Calculated properties

formula & space group & theory & DOS at E_F [per eV per atom] \\
\hline
Pd2CuZn3 & P4/mmm, No. 123 & DFT-r2SCAN & 0.26 \\
SrLa2Ge6 & P6/mmm, No. 191 & DFT-r2SCAN & 0.52 \\
Ta10W & C2/m & DFT-r2SCAN & 1.10 \\
Zr5Si3Sb & P63/mcm, No. 193 & DFT-r2SCAN & 0.34 \\